First-principles data

| compound | space group | case | theory | result | experiment |
|---|---|---|---|---|---|
| Ba5Se4S | No. 71 | Se_{i} center | DFT-HSE06 | transition level ε(+2/0) measured from the VBM 0.42 eV; transition level ε(+2/0) measured down from the CBM 2.42 eV | - |
| GaAs | P42/mnm | - | r2SCAN+rVV10 | convex hull distance ΔE_hull 94 meV/atom; cohesive energy per atom 3.39 eV atom⁻¹; density ρ 5.06 g/cm³ | GaAs (cubic, F-43m): density = 5.31 g/cm³ (298 K); GaAs (zincblende, F-43m): cohesive energy = 155 kcal/mol |
| RuMn2Ba3O9 | No. 160 | - | r2SCAN+U | valence-band hole effective mass within the ab plane 8.0 m_e; mh* (∥ c) 8.4 m_e | - |
| rock-salt lead monotelluride | - | - | r2SCAN+rVV10 | ε(0) 309.5 | static permittivity = 414 (298 K) |